First-principles data

Calculations on La1 Ru2 (P63/mmc, hexagonal) with DFT (r2SCAN) yield an average net Bader charge per La atom of 1.28 e and an average net Bader charge per Ru atom of -0.64 e. Calculations on N on O's site next to Sb on Sn's site in rutile SnO2 (P42/mnm) with DFT (r2SCAN) yield a metastable transition level (+5/+4) above E_v of -0.30 eV and a metastable transition level (+4/+3) above E_v of -0.77 eV. With OFR2, we obtain for As1 Bi1 Lu2 (R-3m, rhombohedral) (+2.4% biaxial strain parallel to (0001)) an electronic density of states near the Fermi level (within about 0.2 eV) of 0.142 states/eV per atom, a strain-induced change in total energy of 12.13 meV atom⁻¹ and a mean in-plane normal stress in the tension-positive convention of 2.939 GPa. Calculations on As4 Ga2 Sr3 (C2/c, monoclinic) with r2SCAN+rVV10 yield a ρ_calc of 4.86 g/cm3, a formation energy with respect to competing phases of -7 meV atom⁻¹ and a cohesive energy of 3.74 eV per atom. Experiment gives it a density of 4.847 g/cm³ (single crystal, 200 K, calculated from X-ray cell). With DD-r2SCANH with spin-orbit coupling, we obtain for Cd2InAlSb2Te2 (C2) a theoretical band gap E_g of 1.23 eV. With DFT-PBEsol, we obtain for Fe3 Mn1 N4 (Pc, monoclinic) an average volume per atom of 9.1 Å3/atom. With DFT (r2SCAN), we obtain for Ga1 Se3 Y4 (I4/mmm, tetragonal) an average volume per atom of 24.4 Å3/atom. With DFT (r2SCAN), we obtain for Hf1 Mo1 P1 (P-62m, hexagonal) a modulus of elasticity in shear of 128 GPa, a Young's modulus of elasticity of 321 GPa, a Poisson's ratio of 0.25, a ρ_calc of 10.8 g/cm3, a bulk modulus B of 216 GPa and an A^U of 0.06. Calculations on W3Cr (Cmmm) with DFT-PBEsol yield a softest optical mode frequency at q = 0 (negative if unstable) of 97.46 cm^-1. With r2SCAN+rVV10 with HSE06 band edges, we obtain for a Mo interstitial in 3R-MoTe2 (R3m, rhombohedral) (remark: further charges may be stable) a zero-phonon line energy E_ZPL for capture of an electron by the defect with charge +2 of 0.88 eV, a reorganization energy for electron capture by the q = +2 defect of 0.04 eV, an emission peak energy for radiative electron capture in charge state +2 of 0.84 eV and a luminescence band width at 300 K for capture of an electron by the defect with charge +2 of 0.11 eV. With DFT (r2SCAN), we obtain for Zr2Rh5InB2 (P4/mbm) an average Bader volume of Zr of 12.8 Å3, an average Bader volume of Rh of 16.8 Å3, an average Bader volume of In of 15.4 Å3 and an average Bader volume of B of 7.8 Å3. With DFT (r2SCAN), we obtain for Ba1 Cd1 O2 (Pnma, orthorhombic) (at T = 300 K) a lattice thermal conductivity along the a axis of 3.5 W/m-K, a lattice thermal conductivity along the b axis of 4.0 W/m-K and a lattice thermal conductivity κ_l in the c direction of 3.5 W/m-K. Calculations on Al1 Ca1 Ga3 O7 (P1, triclinic) with r2SCAN+D3(BJ)-ATM yield a one-third of the trace of the high-frequency dielectric tensor of 3.018 and an isotropically averaged refractive index n(λ → ∞) of 1.737. Calculations on Hf3 N2 (P-3m1, trigonal) with DFT (r2SCAN) yield a distance between the nearest hafnium and nitrogen atoms of 2.22 Å. With r2SCAN+U, we obtain for Ca2NbWO6 (P21/c) (at 600 K) a frequency at which the normalised accumulated lattice thermal conductivity reaches 50% of 71 cm^-1 and a frequency at which the normalised accumulated lattice thermal conductivity reaches 90% of 227 cm^-1. With r2SCAN+rVV10 and r2SCAN, we obtain for In7AlSb8 (F-43m) a second-order elastic constant C11 of 68.3 GPa, a second-order elastic constant C12 of 37.1 GPa and a second-order elastic constant C44 of 30.9 GPa.